Compound & Space group & Functional & Effective density of states for holes at T = 300 K [per cm³] & Splitting between the top valence band and the next same-spin band [eV] & Energy distance to the opposite-spin VBM [eV] \\
\hline
sarcopside-type Co$_{3}$(PO$_{4}$)$_{2}$ & P2$_{1}$/c & r²SCAN+U & 4e+20 & 0.00 & 0.07 \\
EuInF$_{6}$ & Fm-3m & r²SCAN & 1.4e+21 & 0.00 & 1.67 \\